First-principles data

Within dielectric-dependent PBE0, amorphous Si0.9La0.1O1.67N0.19 on 4H-SiC (remark: a learned potential made the glass) is found to have a computed insulator gap of 7.506 eV. Within dielectric-dependent PBE0, a-Al$_{0.5}$Si$_{0.5}$O$_{1.27}$N$_{0.32}$ on monolayer MoSe$_{2}$ (remark: a learned potential made the glass; this method failed its lab check) is found to have a computed insulator gap of 6.892 eV.